With r²SCAN, we obtain for PtIr₅La₈ (No. 82) a D(EF) of 0.50 per eV per atom.
Calculations on Hf₃K₂OF₁₂ (No. 166) with r²SCAN yield a ratio of bulk modulus to shear modulus of 1.66, a vl of 4.48 km s⁻¹, a transverse wave speed cT of 2.59 km s⁻¹, a mean sound speed of 2.87 km s⁻¹, a θD of 360 K and a κph,min of 0.95 W/mK.
Calculations on SrY2TiN4 (Cmcm) with r²SCAN yield a ratio of bulk modulus to shear modulus of 1.84, a vl of 6.76 km s⁻¹, a transverse wave speed cT of 3.79 km s⁻¹, a mean sound speed of 4.22 km s⁻¹, a θD of 506 K and a κph,min of 1.3 W/mK.
Calculations on GaRhNiLaP (No. 129) with r²SCAN yield a magnitude of the Ni quadrupole coupling constant of 1.71 MHz, a frequency of the uppermost Ni NQR line of 0.855 MHz, an electric field gradient Vzz at Rh of -3.13 ×10²¹ V/m², a ηQ(Rh) of 0.00, an electric field gradient Vzz at Ga of -3.88 ×10²¹ V/m² and a ηQ(Ga) of 0.00.